Simulation summary

Within PBE0, triclinic Ca18Mg5PtO24 (space group P-1) is found to have a calculated electronic band gap of 4.20 eV.
monoclinic InGaV2O6 (space group P2/c) was studied in r²SCAN+U, where its density ρ equals 5.56 g/cm3 and its energy above the lowest-energy combination of other phases equals 7 meV per atom.
orthorhombic Y5SbP4 (space group Immm) (shear strain of +6.75% between the [010] and [001] directions) was studied in PBEsol, where its lowest zone-center optical phonon frequency (negative if imaginary) equals 70.54 cm⁻¹.
monoclinic Ca2CoF6 (space group P2_1/c) was studied in r²SCAN+U, where its stiffness coefficient c44 equals 25.9 GPa, its stiffness coefficient c55 equals 20.9 GPa, its stiffness coefficient c66 equals 38.9 GPa, its stiffness coefficient c15 equals -10.4 GPa, its stiffness coefficient c25 equals 3.0 GPa and its stiffness coefficient c35 equals -1.6 GPa.
Within r2SCAN, orthorhombic TaNi2Rh (space group Amm2) is found to have an unscreened Drude ħω_p of 2.07 eV, a lowest volume plasmon energy E_p of 15.44 eV, a solar absorptance of an opaque sample of 40 %, a T_vis of a 10 nm film of 11 %, a hyperbolic spectral bandwidth Δ(ħω) of 0.00 eV and an average interband ε₂ between 800 and 2500 nm of 39.
tetragonal Ba2ThHfO6 (space group I4/m) was studied in HSE06, where its calculated electronic band gap equals 5.67 eV.
tetragonal CdMgTe2 (space group P4/mmm) was studied in LDA, where its lowest zone-center optical phonon frequency (negative if imaginary) equals 32.07 cm⁻¹.
orthorhombic Mg3ZnCd (space group Imm2) was studied in HSEsol, where its lowest zone-center optical phonon frequency (negative if imaginary) equals 52.27 cm⁻¹.